{"compound": "Mg4CdV3F16", "space_group": "Imm2, orthorhombic", "method": "r²SCAN+U", "unit cell volume [Å³]": 577.9, "number of formula units Z": 2}
{"compound": "K2SnTaO6", "space_group": "Fm-3m", "method": "SevenNet-l3i5 (machine-learned potential)", "volume of the conventional unit cell [Å³]": 547.7, "number of formula units Z": 4}
{"compound": "Nb2V3Mo", "space_group": "R-3m, rhombohedral", "method": "r²SCAN+SOC", "cell volume (hexagonal axes, Z = 3) [Å³]": 280.7}
{"compound": "GdMo2Os4Fe6", "space_group": "Immm, orthorhombic", "method": "PBE+U", "volume of the conventional unit cell [Å³]": 387.4, "number of atoms in the cell": 26, "volume per atom [Å³]": 14.90}
{"compound": "Fe2Ni3Al3", "space_group": "Amm2", "method": "DFT (r2SCAN)", "remark": "doubtful", "cell volume [Å³]": 188.4, "number of formula units Z": 2, "volume per atom [Å³]": 11.78}
{"compound": "Ru4Al3Ge", "space_group": "Pmmm, orthorhombic", "method": "DFT (r2SCAN)", "cell volume V (Z = 1) [Å³]": 106.2, "volume per atom [Å³]": 13.28}
{"compound": "MnNi2", "space_group": "I41/amd, tetragonal", "method": "r²SCAN+rVV10", "unit cell volume (Z = 8) [Å³]": 272.9}
{"compound": "Ca2ZrSnS6", "space_group": "P21/c", "method": "PET-OMat-S (machine-learned potential)", "cell volume [Å³]": 452.3, "number of atoms in the cell": 20}
{"compound": "Zr2TiWS8", "space_group": "P-3m1, trigonal", "method": "rev-vdW-DF2", "unit-cell volume [Å³]": 241.9, "number of atoms in the cell": 12}
{"compound": "In5SbS4Te5", "space_group": "P3m1, trigonal", "method": "r²SCAN+D3(BJ)", "conventional cell volume (Z = 1) [Å³]": 409.4, "volume per atom [Å³]": 27.29}
{"compound": "Ti2WO6", "space_group": "P-1, triclinic", "method": "r²SCAN+U", "cell volume [Å³]": 217.3, "number of atoms in the cell": 18}
{"compound": "BaAlCuS3", "space_group": "Cmcm, orthorhombic", "method": "DFT (LDA)", "conventional cell volume [Å³]": 459.4, "number of atoms in the cell": 24}
{"compound": "δ-cesium lead iodide", "space_group": "Pnma, orthorhombic", "method": "rVV10", "cell volume (Z = 4) [Å³]": 901.0, "volume per atom [Å³]": 45.05}
{"compound": "NaLiPtF6", "space_group": "P-31c, trigonal", "method": "DFT (r2SCAN)", "unit cell volume (Z = 2) [Å³]": 218.9}
{"compound": "Pd2Ag4Au3", "space_group": "C2/m, monoclinic", "method": "r²SCAN+rVV10", "unit-cell volume (Z = 2) [Å³]": 295.9, "volume per atom [Å³]": 16.44}
{"compound": "CaCd2As2", "space_group": "P-3m1, trigonal", "method": "DFT (PBEsol)", "cell volume V [Å³]": 117.8, "number of formula units Z": 1}
{"compound": "TiAu2Al", "space_group": "Fm-3m", "method": "EAM (force field)", "conventional cell volume (16 atoms) [Å³]": 285.9}
{"compound": "BaSb2O6 (barium antimonate)", "space_group": "P-31m, trigonal", "method": "DFT (PBE)", "volume of the conventional unit cell [Å³]": 148.2, "number of atoms in the cell": 9, "volume per atom [Å³]": 16.47}
{"compound": "Ti2AgCu", "space_group": "P4mm, tetragonal", "method": "DFT (r2SCAN)", "cell volume (Z = 1) [Å³]": 61.88}
{"compound": "TiRh2Al", "space_group": "P4/mmm, tetragonal", "method": "RPBE", "conventional cell volume [Å³]": 58.37, "number of formula units Z": 1}
{"compound": "Zr12CuIn3", "space_group": "P4/mmm, tetragonal", "method": "DFT (r2SCAN)", "unit cell volume [Å³]": 347.0, "number of formula units Z": 1, "volume per atom [Å³]": 21.69}
{"compound": "Zr3TiC", "space_group": "Pm-3m, cubic", "method": "HSEsol+SOC", "unit cell volume (5 atoms) [Å³]": 92.32, "volume per atom [Å³]": 18.46}
{"compound": "LiNbO3-type magnesium metastannate", "method": "DFT (PBEsol)", "unit-cell volume (hexagonal axes) [Å³]": 335.8, "number of atoms in the cell": 30, "volume per atom [Å³]": 11.19}
{"compound": "Ti2Ni3Zn", "space_group": "P-3m1, trigonal", "method": "DFT (PBEsol)", "cell volume [Å³]": 150.2, "number of atoms in the cell": 12, "volume per atom [Å³]": 12.52}
{"compound": "bcc gold", "method": "AM05", "unit cell volume [Å³]": 34.33, "number of atoms in the cell": 2}
{"compound": "InGa2Zn", "space_group": "P4/mmm, tetragonal", "method": "hybrid DFT (HSE06)", "remark": "doubtful: it relaxed to a cell whose proportions differ from the given one's by over 8%", "unit cell volume (Z = 1) [Å³]": 81.63, "volume per atom [Å³]": 20.41}
{"compound": "RuAl (ruthenium aluminide)", "space_group": "Pmmn, orthorhombic", "method": "SOGGA", "cell volume (Z = 2) [Å³]": 54.51, "volume per atom [Å³]": 13.63}
{"compound": "NaAuSb", "space_group": "P63/mmc, hexagonal", "method": "DFT (r2SCAN)", "volume of the conventional unit cell [Å³]": 154.4, "number of atoms in the cell": 6}
{"compound": "Mo4Cu", "space_group": "P-1, triclinic", "method": "DFT (PBEsol)", "unit cell volume [Å³]": 73.56, "number of formula units Z": 1, "volume per atom [Å³]": 14.71}
{"compound": "CdZn19Sn20N40", "space_group": "P1, triclinic", "method": "hybrid DFT (HSE06)", "volume of the unit cell [Å³]": 1084, "number of formula units Z": 1}
{"compound": "ReCoCu2AuGe", "space_group": "P1, triclinic", "method": "DFT (r2SCAN)", "volume of the unit cell (Z = 12) [Å³]": 994.3}
{"compound": "CsRbSn2Br6", "space_group": "P4/mmm, tetragonal", "method": "DFT (r2SCAN)", "volume of the unit cell [Å³]": 792.8, "number of formula units Z": 2}